crystal, symmetry, expt., functional, result
GaZr4Se4S4, F-43m, -, r2SCAN, D_calc 4.70 g/cc; energy relative to competing phases 72 meV atom⁻¹; cohesive energy per atom 5.16 eV/atom; DOS at EF 0.43 per eV per atom
beta-NaFeO2-type magnesium tin nitride, -, -, r2SCAN, D_calc 5.099 g/cc; mean distance to the closest neighbouring atom 2.071 Å; lattice parameter a 5.913 Å; unit-cell edge length b 6.878 Å; unit-cell parameter c 5.477 Å; mean interatomic distance between tin and its 4 nearest neighbouring atoms 2.070 Å
Rb2Cd17, R-3m, -, r2SCAN, D_calc 7.40 g/cc; energy relative to competing phases 43 meV atom⁻¹; cohesive energy per atom 1.08 eV/atom; DOS at EF 0.35 per eV per atom
xenotime yttrium(III) phosphate, -, "density 4.307 g/cm³ (xenotime (zircon type), 299 K, X-ray density, X-ray diffraction)", r²SCAN+rVV10, D_calc 4.29 g/cc; energy relative to competing phases -211 meV atom⁻¹; cohesive energy per atom 6.57 eV/atom